Formula; Space group; Method; Remark; Result
Bi2AlS4Cl; C2/m; HSE06 hybrid DFT; -; theoretical smallest direct gap 2.731 eV
Ga4NP2As; I-42m; HSE06 hybrid DFT; without LO-TO splitting; top optical phonon 555 cm⁻¹